Sc<sub>5</sub>Co<sub>4</sub>Ni<sub>4</sub>Si<sub>2</sub> in I4<sub>1</sub>/a, (100) surface by RPBE (remark: on the ScNi side of (100), next to Co, Ni and Sc) -> dissociation barrier of adsorbed N<sub>2</sub> (RPBE) 0.60 eV, E<sub>ads</sub>(dissociated N<sub>2</sub>, adjacent fragments, RPBE) -2.54 eV